crystal, symmetry, method, result, experimental value
La₂CuAu, No. 26, DFT (r2SCAN), energy above hull (E_hull) 12 meV atom⁻¹; cohesive energy 4.32 eV/atom; electronic density of states at the Fermi level N(E_F) 0.53 per eV per atom; γ_band 4.96 mJ/(mol K²); ρ_calc 8.47 g cm⁻³; formation energy with SOC -0.541 eV/atom, -
rock-salt HfC, Fm-3m, DFT (r2SCAN), direction-averaged CLTE at room temperature 5.488 ×10⁻⁶ K⁻¹; average Grüneisen parameter at room temperature 1.656; heat capacity C_p at room temperature 38.04 J/(mol K); third-law entropy at 298.15 K 39.64 J/(mol K), "linear thermal expansion coefficient 6.3 10⁻⁶/K (polycrystal, 298 to 1273 K), heat capacity 34.2 J/(mol K) (293 K), standard entropy 9.85 cal/(mol K) (298 K)"